Q: What does r2SCAN+rVV10 give for amorphous Al75Mg19La6 oxide (remark: a learned potential made the glass)?
A: The site-averaged Al Born charge is 2.69 e, the site-averaged La Born charge is 3.86 e, the site-averaged Mg Born charge is 2.03 e and the site-averaged O Born charge is -1.89 e.

Task: estimate the HSE06 + SOC result for orthorhombic In2Te2S (No. 44).
Answer: Seebeck coefficient S_a of the undoped material at 900 K -707 μV K⁻¹, Seebeck coefficient S_b of the undoped material at 900 K -413 μV K⁻¹ and intrinsic Seebeck coefficient along the c axis at 900 K -572 μV K⁻¹

Q: What does r2SCAN give for orthorhombic Ti2RhAl3 (No. 65)?
A: The near-Fermi-level density of states (DOS, window half-width ≈ 0.2 eV) is 0.720 states/eV per atom.

Task: estimate the r2SCAN with HSE06 band edges result for a S vacancy defect in tetragonal AgHg2AlS4 (No. 121) (remark: further charges may be stable).
Answer: trap level E_t − E_v (0/2+) 0.85 eV and trap depth E_c − E_t (0/2+) 0.72 eV

Task: estimate the r2SCAN+rVV10 result for the (331) surface plane of cubic dipotassium telluride (No. 225) (top layer K, then Te).
Answer: displacement of surface potassium atoms away from the middle of the slab -0.01 Å

Task: estimate the r2SCAN result for hexagonal Hf3GaC2 (No. 194).
Answer: Δa/a (%) per 1% ΔV/V 0.30 and percent c-axis strain at 1% volumetric strain 0.39

Q: What does r2SCAN give for orthorhombic Y3InO6 (No. 36)?
A: The conduction-band effective mass along c is 0.41 m0, the m_e* along b is 0.55 m0 and the electron mass parallel to the a-axis is 0.59 m0.

Task: estimate the HSE06 result for LiVPtZn (F-43m).
Answer: computed band gap 0.82 eV

Task: estimate the HSE06 + SOC result for hole carriers in orthorhombic Ca3BiP (No. 62).
Answer: Seebeck coefficient (1e+18 cm⁻³ doping, 900 K) 600 μV K⁻¹, Seebeck coefficient (1e+19 cm⁻³ doping, 900 K) 408 μV K⁻¹, Seebeck coefficient (1e+20 cm⁻³ doping, 900 K) 226 μV K⁻¹ and Seebeck coefficient (1e+21 cm⁻³ doping, 900 K) 76 μV K⁻¹

Q: What does r2SCAN give for rhombohedral FeIr2Al4 (No. 166)?
A: The electron occupation of the 3d subshell per iron atom is 6.8, the occupied Fe 3d band center relative to the Fermi level is -2.70 eV, the electron occupation of the 5d subshell per iridium atom is 8.3, the occupied Ir 5d band center relative to the Fermi level is -3.39 eV, the electron occupation of the 3p subshell per aluminum atom is 2.2 and the occupied Al 3p band center relative to the Fermi level is -4.17 eV.

Task: estimate the r2SCAN with HSE06 band edges result for Eu on Cu's site in Cu2TiTe3 (C2/m) (site 4i at 0.29 0 0.57, in the growth that favours it most) (remark: further charges may be stable).
Answer: formation energy at the VBM for charge state +2 1.89 eV, formation energy at the VBM for charge state +1 1.66 eV and formation energy at the VBM for charge state 0 2.04 eV

Task: estimate the r2SCAN result for trigonal TcBe8Al3 (No. 156).
Answer: reflectance at 450 nm 58 %, reflectance at 550 nm 56 %, reflectance at 633 nm 53 % and reflectance at 650 nm 54 %

Q: What does PBEsol+SOC give for HfRhAu2 (P4/mmm)?
A: The near-Fermi-level density of states (DOS, window half-width ≈ 0.2 eV) is 0.866 states/eV per atom and the average v_F is 2.539 10⁵ m/s.

Q: What does r2SCAN+rVV10 give for Fe substituting for Pb in tetragonal PbTiO3 (P4mm) (1 in 8) (remark: doubtful: the cell isn't fully relaxed)?
A: The substitution energy E_sub is 1.74 eV.

Q: What does r2SCAN give for ScGeNbO6 (P42nm) (at 300 K)?
A: The cubic-to-harmonic force ratio in percent at classical thermal displacements is 13, the percentage contribution of four-phonon processes to the scattering of heat-carrying phonons is 4 and the percentage of κ_lat carried by phonon coherences is 8.

Task: estimate the r2SCAN result for monoclinic Ag6Au5Zn (No. 12).
Answer: free-carrier plasma energy without interband screening 7.91 eV, lowest unscreened intraband plasma energy over electric-field directions 7.32 eV, plasmonic quality factor −ε_1/ε_2 at 633 nm 6.3, fraction of incident sunlight absorbed by an opaque specimen 15 %, fraction of daylight transmitted by a 10-nm-thick film 59 % and hyperbolic spectral bandwidth Δ(ħω) 0.00 eV

Q: What does r2SCAN give for tetragonal SrRuZnP (No. 129)?
A: The volume per atom is 22.1 Å^3/atom.

Task: estimate the r2SCAN result for N substituting for O (site 2 of 2) in rhombohedral Ca3RuO6 (No. 148) (1 in 24).
Answer: computed largest energy gap near the Fermi level 0.493 eV and computed energy of the lowest unoccupied state relative to the highest occupied state 0.000 eV

Task: estimate the r2SCAN result for MnCo2CuN (P4/mmm).
Answer: λ at the reflectance dip 500 nm and reflectivity at the dip wavelength 44 %

Q: What does r2SCAN give for orthorhombic Pd2Pt3Al3 (No. 71)?
A: The Pd–Al nearest-neighbor distance is 2.46 Å and the Pt–Al nearest-neighbor distance is 2.55 Å.

Q: What does r2SCAN give for triclinic cupric molybdate (No. 2) (at 300 K)?
A: The κ_lat is 5.4 W m⁻¹ K⁻¹, the phonon thermal conductivity of the isotopically pure crystal is 5.5 W m⁻¹ K⁻¹, the lattice thermal conductivity at a grain size of 100 nm is 4.0 W m⁻¹ K⁻¹, the lattice heat diffusivity is 2.1 mm²/s, the volumetric heat capacity at constant volume is 2.56 MJ/(m³ K) and the anharmonic linewidth/frequency (heat-capacity-weighted, %) is 2.1.

Q: What does PBEsol give for K2YO6I (Fm-3m)?
A: The volume per atom is 13.8 Å^3/atom.

Task: estimate the r2SCAN result for triclinic MnRhVSe4 (No. 1).
Answer: compression modulus 64 GPa

Task: estimate the r2SCAN result for La2Au3ZnIn4 (P-4m2).
Answer: L* 77, CIE 1976 a* coordinate 4, CIELAB b* 4 and CIELAB chroma 6

Q: What does r2SCAN with HSE06 band edges give for a Dy vacancy defect in tetragonal dysprosium orthoniobate (in the growth that favours it most) (remark: further charges may be stable)?
A: The formation energy with the Fermi level at midgap is 1.74 eV.

Q: What does r2SCAN + SOC give for hole carriers in rhombohedral erbium aluminium borate (No. 155) (remark: The holes are so heavy that they may hop rather than move in bands, which the calculation assumes)?
A: The Seebeck coefficient (1e+18 cm⁻³ doping, 900 K) is 966 μV K⁻¹, the Seebeck coefficient (1e+19 cm⁻³ doping, 900 K) is 768 μV K⁻¹, the Seebeck coefficient (1e+20 cm⁻³ doping, 900 K) is 569 μV K⁻¹ and the Seebeck coefficient (1e+21 cm⁻³ doping, 900 K) is 373 μV K⁻¹.

Task: estimate the r2SCAN result for BaCaV2O7 (Pnma).
Answer: strongest infrared line wavenumber 774 cm^-1, integrated IR intensity (strongest peak) 1490 km/mol, combined IR intensity of all vibrational modes 7768 km/mol and highest polar longitudinal optical phonon frequency 1001 cm^-1

Task: estimate the Stillinger-Weber (force field) result for Hg2SSe (P3m1).
Answer: lowest Γ-point phonon frequency excluding acoustic modes (imaginary reported as negative) 49.95 cm^-1

Q: What does r2SCAN give for monoclinic Hf2GaSi (No. 11)?
A: The computed band gap is 0.00 eV.

Task: estimate the r2SCAN with HSE06's shift result for a-Hf22.9La11.9Si4.7O35.1N25.4 (remark: a learned potential made the glass).
Answer: computed band gap energy by the Tauc method 3.531 eV and refractive index at 633 nm 2.294

Q: What does HSE06 give for monoclinic Mg3GeC2N6 (No. 12)?
A: The m_e* is 0.64 m0.

Task: estimate the r2SCAN result for trigonal Fe7GaAl4 (No. 164).
Answer: D_calc 6.27 g/cm^3, energy relative to the most stable decomposition products 48 meV per atom, cohesive energy 4.33 eV per atom and DOS at the Fermi level 0.66 per eV per atom